DFT results

formula  space group  system  method  remark  result  experiment
GaAlB3N5  R3m, no. 160  at 10 GPa  PET-OMAD-S (machine-learned potential)  -  lowest optical-branch frequency at the BZ center (negative for an imaginary mode) 157.1 cm^-1  -
La4MgAg5  P4/mmm, no. 123  -  r²SCAN  -  ħω_p 4.21 eV; Fermi velocity v_F (rms) 4.53 ×10⁵ m/s; electrical resistivity times electron MFP 13.5 ×10⁻¹⁶ Ω m²; minimum plasma frequency 3.57 eV; maximum plasma energy ħω_p 4.50 eV; product of bulk resistivity and mean free path (ρ_0λ) along the optimal axis 11.8 ×10⁻¹⁶ Ω m²  -
GaZr2Te4  P2/m, no. 10  -  r2SCAN+rVV10  -  principal EFG component V_zz at the Ga site -1.04 ×10²¹ V/m²; quadrupole asymmetry parameter for gallium 0.54; Ga NQCC (absolute value) 4.32 MHz; highest-frequency Ga NQR line 2.26 MHz  -
potassium ditelluride  P-62m, no. 189  -  r2SCAN+rVV10  -  bulk-to-shear modulus ratio 1.99; longitudinal wave velocity 2.81 km s⁻¹; shear wave velocity 1.54 km s⁻¹; average sound velocity 1.72 km s⁻¹; Debye temp. 148 K; amorphous limit of the lattice thermal conductivity 0.27 W m⁻¹ K⁻¹  -
Ti2CrIr2AuAl2  P-4m2  -  r²SCAN  -  ρλ along the worst axis 22.7 ×10⁻¹⁶ Ω m²; spin polarization of the current 46 %  -
SnV3CGe3  P3m1, no. 156  on the lattice of SnSi3CGe3  PBEsol  -  DOS near E_F (about ±0.2 eV) 0.969 states/eV per atom; spin polarization near the Fermi level 20.12 %; maximum local spin moment 1.038 μB  -
AgBC4N4  P-43m  Cr substituting for B, 1 in 4  r²SCAN  -  lattice parameter a 5.848 Å; average bond length at the dopant site (4 nearest neighbors) 1.988 Å; atomic volume change ΔΩ/Ω_0 5.530 %  -
BaMgAsF  P4/nmm, no. 129  As on the F site (AsF), in the growth that favours it most  r2SCAN with HSE06 band edges  further charges may be stable  formation energy E_f of the defect with charge +1 for a Fermi level at the top of the valence band 2.13 eV; formation energy E_f of the defect with charge 0 for a Fermi level at the top of the valence band 2.95 eV; formation energy E_f of the defect with charge -1 for a Fermi level at the top of the valence band 5.05 eV; formation energy E_f of the defect with charge -2 for a Fermi level at the top of the valence band 6.98 eV  -
Pt8CuAg  P4/m  -  MACE-MPA-0 (machine-learned potential)  -  Hill-averaged shear modulus G_H 58.64 GPa; E_Hill 161.2 GPa; highest Γ-point phonon frequency of the simulation cell 173.6 cm^-1; mixing energy relative to Pt4Cu and Pt4Ag in the I4/m structure -0.114 meV atom⁻¹; Hill-averaged Poisson ratio 0.374; polycrystalline longitudinal sound velocity 3.953 km s⁻¹  -
Y3CuGa3Ge2  P-62m, no. 189  -  r²SCAN  -  NN Cu–Ga separation 2.63 Å; NN Ga–Ge separation 2.76 Å; NN Y–Cu separation 2.80 Å  -
SrRhZn  Pnma, no. 62  -  r²SCAN  -  principal EFG component V_zz at the Zn site 2.72 ×10²¹ V/m²; quadrupole asymmetry parameter for zinc 0.35; Zn NQCC (absolute value) 8.03 MHz; highest-frequency Zn NQR line 2.36 MHz  -
UAsTe  P4/nmm  -  r2SCAN+rVV10  -  calculated energy gap 0.00 eV  UAsTe (UGeTe type, I4/mmm): band gap 0 eV (metallic, no gap)
YInGe2O7  C2, no. 5  -1% biaxial strain in the (001) plane  PBEsol  -  lowest optical-branch frequency at the BZ center (negative for an imaginary mode) 63.02 cm^-1; average ε_∞ 3.760; zero-frequency electronic refractive index (directional average) 1.939  -
V4Mn3Co  Pmmm, no. 47  -  r²SCAN  -  σ_abs/V for a small spherical nanoparticle in water at λ = 400–700 nm 9.5 μm²/μm³; σ_abs/V for a small spherical nanoparticle in water at λ = 700–1350 nm 4.3 μm²/μm³  -
amorphous Sb32Te62Se6  -  -  r2SCAN+rVV10  a learned potential made the glass  density 5.816 g/cm3; Young's modulus E 21.166 GPa; ⟨CN⟩ 2.610; mean bond length 2.869 Å; ΔE_form 0.003 eV atom⁻¹  -
CuCo3(PO4)4  Pm, no. 6  -  r2SCAN+U  -  heat of formation -1.82 eV atom⁻¹  -